With revPBE0, we obtain for a neutral S vacancy in ThS2 (Fm-3m) (48-atom cell) a calculated widest gap near the Fermi level of 2.706 eV and a calculated gap between filled and empty levels of 1.264 eV.